LaBi2 (I4/mmm) by r²SCAN+rVV10 => cell volume 222.6 Å³, number of atoms in the cell 6